First-principles data

When BaBOF$_{3}$ (P2$_{1}$/c, No. 14) (temp. 600 K) is calculated with r2SCAN, the median phonon group velocity (heat-carrying modes, κ$_{max}$ direction) is 2.2 km/s and the median heat-carrier lifetime in the most thermally conductive direction is 0.56 ps. We ran r2SCAN on Tl$_{2}$Pt(CN)$_{4}$ (P2$_{1}$/c, No. 14) and found that its mean onsite force constant of the thallium atoms is 28 N/m, its mean onsite force constant of the platinum atoms is 433 N/m, its mean onsite force constant of the carbon atoms is 737 N/m and its mean onsite force constant of the nitrogen atoms is 612 N/m. When SrPdAg$_{2}$In (Imm2, No. 44) is calculated with r2SCAN, the plasma frequency ω$_{p}$ is 5.41 eV, the rms Fermi velocity ⟨v_F²⟩^(1/2) is 7.73 ×10⁵ m/s, the ρλ is 14.1 ×10⁻¹⁶ Ω m², the ω$_{p}$,min is 4.87 eV, the maximum plasma frequency is 5.88 eV and the resistivity × MFP along the best axis is 12.0 ×10⁻¹⁶ Ω m². When Co5Fe3 (Cmmm) is calculated with PBEsol, the incompressibility is 226 GPa. When Mg18In11 (Cm) is calculated with r2SCAN, the number of 5s electrons per indium atom in filled states is 1.4, the occupied In 5s band center relative to the Fermi level is -5.76 eV, the number of 5p electrons per indium atom in filled states is 3.1 and the occupied In 5p band center relative to the Fermi level is -3.00 eV. We ran DD-RSH-CAM on a H interstitial ($\mathrm{H_{i}}$) in AgGaTe$_{2}$ (I$\bar{4}$2d, No. 122) and found that its (+/−) charge transition level above the VBM is 0.89 eV and its (+/−) charge transition level below the CBM is 0.70 eV. When BaPr2CoS5 (I4/mcm) is calculated with r2SCAN, the in-plane (ab) hole effective mass is 1.8 m₀ and the effective hole mass along the crystallographic c axis is 1.8 m₀. When Rb$_{2}$GeSb$_{2}$ (Ibam, No. 72) (with the lattice vectors of Rb$_{2}$SnSb$_{2}$) is calculated with r2SCAN, the incompressibility is 11 GPa. We ran r2SCAN on Ni$_{20}$Ga$_{3}$B$_{6}$ (Fm$\bar{3}$m, No. 225) and found that its NN Ni–B separation is 2.05 angstrom and its NN Ni–Ga separation is 2.38 angstrom. When Sc substituting for Zr (site 1 of 2) in MgZr6Sn (P-6m2) (1 in 18) is calculated with r2SCAN, the electronic density of states near the Fermi level (within about 0.4 eV) is 0.889 states/eV per atom. When the 57Fe Mössbauer spectrum of ordered FeAs$_{1.5}$P$_{0.5}$ (Pm, No. 6) is calculated with r2SCAN, the mean isomer shift δ (vs. α-Fe) is 0.20 mm/s. We ran r2SCAN on LaIr2Ga2 (P4/nmm) and found that its reflectance (λ = 450 nm) is 55 %, its reflectance (λ = 550 nm) is 54 %, its reflectance (λ = 633 nm) is 55 % and its reflectance (λ = 650 nm) is 56 %. When EuRhSi$_{3}$ (I4mm, No. 107) is calculated with r²SCAN+U, the mean Eu spin magnetic moment including the spin polarization it induces is 6.93 μB. We ran r2SCAN on amorphous NbZrTeO$_{x}$ (Nb:Zr:Te = 25:23:52) (remark: a learned potential made the glass) and found that its low-frequency dielectric constant is 22.512. We ran r2SCAN on RhIrO$_{4}$ (Cmmm, No. 65) (remark: metallic, and in good metals electrons carry most of the heat) and found that its K/G is 2.60, its longitudinal sound velocity is 6.65 km/s, its transverse speed of sound is 3.35 km/s, its average sound speed v$_{avg}$ is 3.76 km/s, its T$_{Debye}$ is 511 K and its minimum lattice thermal conductivity is 1.5 W/m-K. When BiIn4Te3 (I4/mmm) is calculated with r²SCAN+rVV10, the C$_{abs}$/V of a small sphere in water (400–700 nm) is 13 μm²/μm³ and the C$_{abs}$/V of a small sphere in water (700–1350 nm) is 8.2 μm²/μm³.